Calculated properties

crystal, symmetry, case, functional, result
orthorhombic SrCuO2, -, absolute temperature 600 K, r2SCAN meta-GGA, lattice thermal conductivity 3.7 W/(m K); isotopically pure lattice thermal conductivity 3.7 W/(m K); lattice thermal conductivity in 100 nm grains 2.9 W/(m K); lattice thermal diffusivity 1.3 mm²/s; isochoric heat capacity 2.77 MJ/(m³ K); heat capacity weighted anharmonic linewidth percent of frequency 5.2
orthorhombic Ni2Se, Cmcm, -1% [001] uniaxial strain, r²SCAN+rVV10, volume 15.2 Å³/atom